Computed values

compound, symmetry, system, method, phonon cutoff energy [meV]
Y2Pd4P3, I-4m2, -, r2SCAN, 51
LuCoC2, Amm2, -, r2SCAN, 170
PtZn3, I4/mmm, -, PBEsol + spin-orbit coupling, 27
PtAg3, Pm-3m, -, PBEsol + spin-orbit coupling, 24
Pt2Ge, I4/mmm, -, PBEsol + spin-orbit coupling, 33
chalcopyrite copper aluminium diselenide, -, CB electrons, PBEsol on HSE06 bands, 48
Al8SbAs7, F-43m, holes, PBEsol on HSE06 bands + spin-orbit coupling, 48
Li4Pr3Ge4, Immm, -, r2SCAN, 55
HoPtSi, Pnma, -, r2SCAN, 43
CsCl-type ZrOs, -, -, PBEsol + spin-orbit coupling, 37
C16 Zr2Ni, I4/mcm, -, r2SCAN, 26
In2Te, P-3m1, -, PBEsol + spin-orbit coupling, 15
Sr2Pd2In, C2/c, -, r2SCAN, 20
Nb3Ir, Pm-3n, -, r2SCAN, 38
LaAuAl3, I4mm, -, r2SCAN, 43